## trigonal CrFeGaC (P-3m1)
DFT-r2SCAN results
bulk modulus B0: 160 GPa

## tetragonal MgAg2SnS4 (P-42m)
DFT-PBEsol results
bulk modulus B0: 62 GPa

## Mg3HgO2S2 (C2)
MACE-MPA-0+D3(BJ) (machine-learned potential) results
bulk modulus B0: 78 GPa

## CsCl-type ScRu
DFT-PBEsol results
bulk modulus B0: 157 GPa